Calculated properties

According to r2SCAN+U, RbPb2CeCl8 (P2/m) has an other spins edge below the valence band top of 1.28 eV and an other spins edge above the conduction band bottom of 0.48 eV.